LaCoN₃ in P1̄
functional: DFT (r2SCAN)
smallest nitrogen–nitrogen separation d_min: 1.18 Å
minimum cobalt–nitrogen bond distance d_min: 1.65 Å
minimum lanthanum–nitrogen bond distance d_min: 2.47 Å